| crystal | symmetry | functional | result |
|---|---|---|---|
| YAgSn₂ | P4/mmm | r²SCAN | zz component of the Y electric-field-gradient tensor in its principal axis system 0.08 ×10²¹ V/m²; asymmetry parameter of the electric field gradient at Y 0.00; zz component of the Ag electric-field-gradient tensor in its principal axis system 0.91 ×10²¹ V/m²; asymmetry parameter of the electric field gradient at Ag 0.00; zz component of the Sn electric-field-gradient tensor in its principal axis system 20.6 ×10²¹ V/m²; asymmetry parameter of the electric field gradient at Sn 0.56 |
| Ca₂RuSn₂ | C2/m | r²SCAN | zz component of the Ru electric-field-gradient tensor in its principal axis system -4.56 ×10²¹ V/m²; asymmetry parameter of the electric field gradient at Ru 0.09; magnitude of the Ru quadrupole coupling constant 50.7 MHz; Ru NQR frequency ν_NQR (highest line) 15.2 MHz |
| Ag₂CuGeTe₄ | I4̄ | r2SCAN+rVV10 | zz component of the Cu electric-field-gradient tensor in its principal axis system -0.76 ×10²¹ V/m²; asymmetry parameter of the electric field gradient at Cu 0.00; magnitude of the Cu quadrupole coupling constant 4.03 MHz; Cu NQR frequency ν_NQR (highest line) 2.01 MHz; zz component of the Ge electric-field-gradient tensor in its principal axis system 0.20 ×10²¹ V/m²; asymmetry parameter of the electric field gradient at Ge 0.00 |
| Li3GaP2 | Ibam | r²SCAN | zz component of the Ga electric-field-gradient tensor in its principal axis system 1.49 ×10²¹ V/m²; asymmetry parameter of the electric field gradient at Ga 0.13; magnitude of the Ga quadrupole coupling constant 6.18 MHz; Ga NQR frequency ν_NQR (highest line) 3.10 MHz; zz component of the P electric-field-gradient tensor in its principal axis system -5.49 ×10²¹ V/m²; asymmetry parameter of the electric field gradient at P 0.31 |
| Hf₈Ti₂FeSb₅ | I422 | r²SCAN | zz component of the Hf electric-field-gradient tensor in its principal axis system -13.6 ×10²¹ V/m²; asymmetry parameter of the electric field gradient at Hf 0.51; magnitude of the Hf quadrupole coupling constant 1109 MHz; Hf NQR frequency ν_NQR (highest line) 231 MHz; zz component of the Ti electric-field-gradient tensor in its principal axis system -3.53 ×10²¹ V/m²; asymmetry parameter of the electric field gradient at Ti 0.05 |
| Sc₂Ni₉Cu | P4/mmm | r²SCAN | zz component of the Sc electric-field-gradient tensor in its principal axis system -0.06 ×10²¹ V/m²; asymmetry parameter of the electric field gradient at Sc 0.00; magnitude of the Sc quadrupole coupling constant 0.317 MHz; Sc NQR frequency ν_NQR (highest line) 0.068 MHz; zz component of the Cu electric-field-gradient tensor in its principal axis system -0.23 ×10²¹ V/m²; asymmetry parameter of the electric field gradient at Cu 0.00 |
| Na3Ca4(PO4)3(TeO3) | P63 | r²SCAN | zz component of the Na electric-field-gradient tensor in its principal axis system 1.14 ×10²¹ V/m²; asymmetry parameter of the electric field gradient at Na 0.66; magnitude of the Na quadrupole coupling constant 2.88 MHz; Na NQR frequency ν_NQR (highest line) 1.54 MHz; zz component of the P electric-field-gradient tensor in its principal axis system 1.27 ×10²¹ V/m²; asymmetry parameter of the electric field gradient at P 0.91 |
| Rb2KPaI8 | P-1 | r2SCAN+rVV10 | zz component of the Rb electric-field-gradient tensor in its principal axis system 3.34 ×10²¹ V/m²; asymmetry parameter of the electric field gradient at Rb 0.58; magnitude of the Rb quadrupole coupling constant 10.8 MHz; Rb NQR frequency ν_NQR (highest line) 5.69 MHz; zz component of the K electric-field-gradient tensor in its principal axis system -3.35 ×10²¹ V/m²; asymmetry parameter of the electric field gradient at K 0.30 |
| SrGa | Cmcm | r²SCAN | zz component of the Ga electric-field-gradient tensor in its principal axis system -4.90 ×10²¹ V/m²; asymmetry parameter of the electric field gradient at Ga 0.30; magnitude of the Ga quadrupole coupling constant 20.3 MHz; Ga NQR frequency ν_NQR (highest line) 10.3 MHz |
| YAtBr₂ | C2/m | r2SCAN+rVV10 | zz component of the Y electric-field-gradient tensor in its principal axis system -1.42 ×10²¹ V/m²; asymmetry parameter of the electric field gradient at Y 0.27; zz component of the At electric-field-gradient tensor in its principal axis system -35.6 ×10²¹ V/m²; asymmetry parameter of the electric field gradient at At 0.19; zz component of the Br electric-field-gradient tensor in its principal axis system -9.57 ×10²¹ V/m²; asymmetry parameter of the electric field gradient at Br 0.26 |
| TaNb₆Sb | Amm2 | r²SCAN | zz component of the Ta electric-field-gradient tensor in its principal axis system -13.8 ×10²¹ V/m²; asymmetry parameter of the electric field gradient at Ta 0.49; magnitude of the Ta quadrupole coupling constant 1058 MHz; Ta NQR frequency ν_NQR (highest line) 221 MHz; zz component of the Sb electric-field-gradient tensor in its principal axis system -6.78 ×10²¹ V/m²; asymmetry parameter of the electric field gradient at Sb 0.27 |
| Rb₂Au₂UTe₄ | C2/m | r2SCAN+rVV10 | zz component of the Rb electric-field-gradient tensor in its principal axis system 1.11 ×10²¹ V/m²; asymmetry parameter of the electric field gradient at Rb 0.65; magnitude of the Rb quadrupole coupling constant 3.58 MHz; Rb NQR frequency ν_NQR (highest line) 1.91 MHz |
| Pd₇SnSb₂As₂ | I4/mmm | r²SCAN | zz component of the As electric-field-gradient tensor in its principal axis system -10.0 ×10²¹ V/m²; asymmetry parameter of the electric field gradient at As 0.00; magnitude of the As quadrupole coupling constant 75.5 MHz; As NQR frequency ν_NQR (highest line) 37.7 MHz |
| Sr₈PdCu₂ | C2/m | r2SCAN+rVV10 | zz component of the Pd electric-field-gradient tensor in its principal axis system -2.43 ×10²¹ V/m²; asymmetry parameter of the electric field gradient at Pd 0.63; magnitude of the Pd quadrupole coupling constant 38.7 MHz; Pd NQR frequency ν_NQR (highest line) 10.9 MHz; zz component of the Cu electric-field-gradient tensor in its principal axis system 2.73 ×10²¹ V/m²; asymmetry parameter of the electric field gradient at Cu 0.99 |
| FrRb2Au3Sb2 | R-3m | r2SCAN+rVV10 | zz component of the Sb electric-field-gradient tensor in its principal axis system 0.106 ×10²¹ V/m²; asymmetry parameter of the electric field gradient at Sb 0.00; magnitude of the Sb quadrupole coupling constant 1.39 MHz; Sb NQR frequency ν_NQR (highest line) 0.418 MHz |
| HfZr2Au6 | C2/m | r²SCAN | zz component of the Hf electric-field-gradient tensor in its principal axis system 3.14 ×10²¹ V/m²; magnitude of the Hf quadrupole coupling constant 256 MHz; Hf NQR frequency ν_NQR (highest line) 52.5 MHz; zz component of the Zr electric-field-gradient tensor in its principal axis system 3.90 ×10²¹ V/m²; asymmetry parameter of the electric field gradient at Zr 0.07 |
| MgRh₂Ge₂ | P2₁/m | r²SCAN | zz component of the Mg electric-field-gradient tensor in its principal axis system 2.41 ×10²¹ V/m²; asymmetry parameter of the electric field gradient at Mg 0.46; magnitude of the Mg quadrupole coupling constant 11.6 MHz; Mg NQR frequency ν_NQR (highest line) 3.34 MHz |
| FrAuI₂Cl | I4/mmm | r2SCAN+rVV10 | zz component of the Fr electric-field-gradient tensor in its principal axis system -2.18 ×10²¹ V/m²; asymmetry parameter of the electric field gradient at Fr 0.00; zz component of the I electric-field-gradient tensor in its principal axis system 83.2 ×10²¹ V/m²; asymmetry parameter of the electric field gradient at I 0.05; magnitude of the I quadrupole coupling constant 1384 MHz; I NQR frequency ν_NQR (highest line) 415 MHz |
| Ba₂P₇I | P2₁/m | r2SCAN+rVV10 | zz component of the I electric-field-gradient tensor in its principal axis system -6.20 ×10²¹ V/m²; asymmetry parameter of the electric field gradient at I 0.28; magnitude of the I quadrupole coupling constant 103 MHz; I NQR frequency ν_NQR (highest line) 30.5 MHz |
| Ca₂Zn₄SnGe₃ | P4̄m2 | r²SCAN | zz component of the Ca electric-field-gradient tensor in its principal axis system 1.11 ×10²¹ V/m²; asymmetry parameter of the electric field gradient at Ca 0.10; magnitude of the Ca quadrupole coupling constant 1.09 MHz; Ca NQR frequency ν_NQR (highest line) 0.234 MHz; zz component of the Sn electric-field-gradient tensor in its principal axis system -14.7 ×10²¹ V/m²; asymmetry parameter of the electric field gradient at Sn 0.00 |
| Sr₃Ca₄Sn₃N₂ | Cmmm | r²SCAN | zz component of the N electric-field-gradient tensor in its principal axis system -0.78 ×10²¹ V/m²; asymmetry parameter of the electric field gradient at N 0.31; magnitude of the N quadrupole coupling constant 0.384 MHz; N NQR frequency ν_NQR (highest line) 0.318 MHz |
| calcium monophosphide | P6̄m2 | r²SCAN | zz component of the P electric-field-gradient tensor in its principal axis system 13.0 ×10²¹ V/m²; asymmetry parameter of the electric field gradient at P 0.00 |
| Ag2TiV2Se6 | C2/m | r²SCAN | zz component of the Ag electric-field-gradient tensor in its principal axis system -3.52 ×10²¹ V/m²; asymmetry parameter of the electric field gradient at Ag 0.80; zz component of the Ti electric-field-gradient tensor in its principal axis system 2.59 ×10²¹ V/m²; asymmetry parameter of the electric field gradient at Ti 0.27; magnitude of the Ti quadrupole coupling constant 15.5 MHz; Ti NQR frequency ν_NQR (highest line) 3.29 MHz |
| TaNb2Sn | P42/mmc | r²SCAN | zz component of the Ta electric-field-gradient tensor in its principal axis system -5.79 ×10²¹ V/m²; asymmetry parameter of the electric field gradient at Ta 0.00; magnitude of the Ta quadrupole coupling constant 444 MHz; Ta NQR frequency ν_NQR (highest line) 95.2 MHz; zz component of the Nb electric-field-gradient tensor in its principal axis system 7.34 ×10²¹ V/m²; asymmetry parameter of the electric field gradient at Nb 0.48 |
| LaMnGe₂ | P2₁/m | r²SCAN | zz component of the La electric-field-gradient tensor in its principal axis system 1.61 ×10²¹ V/m²; asymmetry parameter of the electric field gradient at La 0.43; magnitude of the La quadrupole coupling constant 8.04 MHz; La NQR frequency ν_NQR (highest line) 1.69 MHz; zz component of the Mn electric-field-gradient tensor in its principal axis system 1.27 ×10²¹ V/m²; asymmetry parameter of the electric field gradient at Mn 0.64 |
| Mg₆Rh₅In | Immm | r²SCAN | zz component of the In electric-field-gradient tensor in its principal axis system 9.70 ×10²¹ V/m²; asymmetry parameter of the electric field gradient at In 0.58; magnitude of the In quadrupole coupling constant 181 MHz; In NQR frequency ν_NQR (highest line) 29.4 MHz |
| C₂H₁₄F₂Fe₂N₂O₁₀S₂ | P1̄ | r2SCAN+U+rVV10 | zz component of the S electric-field-gradient tensor in its principal axis system 1.40 ×10²¹ V/m²; asymmetry parameter of the electric field gradient at S 0.49; magnitude of the S quadrupole coupling constant 2.35 MHz; S NQR frequency ν_NQR (highest line) 1.22 MHz; zz component of the F electric-field-gradient tensor in its principal axis system 6.82 ×10²¹ V/m²; asymmetry parameter of the electric field gradient at F 0.41 |
| NbIr₂Zn | I4/mmm | r²SCAN | zz component of the Nb electric-field-gradient tensor in its principal axis system -1.92 ×10²¹ V/m²; asymmetry parameter of the electric field gradient at Nb 0.00; magnitude of the Nb quadrupole coupling constant 14.8 MHz; Nb NQR frequency ν_NQR (highest line) 2.47 MHz; zz component of the Zn electric-field-gradient tensor in its principal axis system 0.05 ×10²¹ V/m²; asymmetry parameter of the electric field gradient at Zn 0.00 |
| ScMoB4 | Immm | r²SCAN | zz component of the Sc electric-field-gradient tensor in its principal axis system 1.69 ×10²¹ V/m²; asymmetry parameter of the electric field gradient at Sc 0.32; magnitude of the Sc quadrupole coupling constant 8.97 MHz; Sc NQR frequency ν_NQR (highest line) 1.90 MHz; zz component of the Mo electric-field-gradient tensor in its principal axis system -5.45 ×10²¹ V/m²; asymmetry parameter of the electric field gradient at Mo 0.63 |
| Ca6N3ICl2 | P-3m1 | r²SCAN | zz component of the I electric-field-gradient tensor in its principal axis system 27.9 ×10²¹ V/m²; asymmetry parameter of the electric field gradient at I 0.00; magnitude of the I quadrupole coupling constant 464 MHz; I NQR frequency ν_NQR (highest line) 139 MHz; zz component of the Cl electric-field-gradient tensor in its principal axis system 2.11 ×10²¹ V/m²; asymmetry parameter of the electric field gradient at Cl 0.00 |
| CsRaP | Pnma | r2SCAN+rVV10 | zz component of the Cs electric-field-gradient tensor in its principal axis system 4.07 ×10²¹ V/m²; asymmetry parameter of the electric field gradient at Cs 0.91; magnitude of the Cs quadrupole coupling constant 0.337 MHz; Cs NQR frequency ν_NQR (highest line) 0.066 MHz; zz component of the Ra electric-field-gradient tensor in its principal axis system 15.8 ×10²¹ V/m²; asymmetry parameter of the electric field gradient at Ra 0.42 |
| Co₂Ge₃ | C2/c | r²SCAN | zz component of the Co electric-field-gradient tensor in its principal axis system -2.91 ×10²¹ V/m²; asymmetry parameter of the electric field gradient at Co 0.88; magnitude of the Co quadrupole coupling constant 29.5 MHz; Co NQR frequency ν_NQR (highest line) 5.80 MHz |